Simulation summary

According to r2SCAN, AgTaO3 (C2/c, monoclinic) has a conventional cell volume (Z = 4) of 290.0 Å³.
According to PBEsol, Ti4TaCo3 (P4/mmm, tetragonal) has a conventional cell volume of 109.7 Å³ and a number of atoms in the cell of 8.
According to r2SCAN, GeSn3O8 (C2/m, monoclinic) has a conventional cell volume (24 atoms) of 272.4 Å³ and a volume per atom of 11.35 Å³.
At the PET-OMat-S (machine-learned potential) level, InAl2NAs2 (P3m1, trigonal) shows a conventional cell volume (6 atoms) of 124.4 Å³.
At the rVV10 level, C18H24N2O4 (P-1, triclinic) shows a conventional cell volume (Z = 1) of 408.0 Å³ and a volume per atom of 8.499 Å³.
According to PBEsol, Ga7AlP6Sb2 (Pm) has a conventional cell volume of 353.3 Å³, a number of formula units Z of 1 and a volume per atom of 22.08 Å³.
According to PBEsol, Pd4Cu3Sn2 (C2/m) has a conventional cell volume of 264.7 Å³, a number of formula units Z of 2 and a volume per atom of 14.71 Å³.
According to r2SCAN, LiCrH4 (I41/amd, tetragonal) has a conventional cell volume of 164.2 Å³ and a number of formula units Z of 4.